DFT results

Br4 Pd4 Te3 [P-1]; r²SCAN+rVV10; m_dh*: 4.1 m_0; valence-band effective DOS at room temperature: 2.1e+20 cm⁻³; energy spacing of the two uppermost valence bands: 0.01 eV
Br2 Mn2 O3 Te1 [P2_1/m]; r²SCAN+U+rVV10; m_dh*: 6.4 m_0; valence-band effective DOS at room temperature: 4.1e+20 cm⁻³; valence-band separation E_v1 − E_v2 within the VBM spin channel: 0.00 eV
Br4 Sc1 [C2/m]; r²SCAN+rVV10; m_dh*: 7.8 m_0; valence-band effective DOS at room temperature: 5.5e+20 cm⁻³; energy spacing of the two uppermost valence bands: 0.04 eV
Br4 H1 Ru1 [C2/c]; r²SCAN+rVV10; m_dh*: 9.9 m_0; valence-band effective DOS at room temperature: 7.8e+20 cm⁻³; valence-band separation E_v1 − E_v2 within the VBM spin channel: 0.00 eV
LiTl3S2 [C2/m]; r²SCAN+rVV10; m_dh*: 2.9 m_0; valence-band effective DOS at room temperature: 1.2e+20 cm⁻³; energy spacing of the two uppermost valence bands: 0.19 eV
Ge1 Mn1 O2 [P2_1]; r²SCAN+U+rVV10; m_dh*: 2.8 m_0; valence-band effective DOS at room temperature: 1.2e+20 cm⁻³; valence-band separation E_v1 − E_v2 within the VBM spin channel: 0.00 eV
α-zirconium diiodide [P2_1/m]; r²SCAN+rVV10; m_dh*: 1.3 m_0; valence-band effective DOS at room temperature: 3.8e+19 cm⁻³; energy spacing of the two uppermost valence bands: 0.20 eV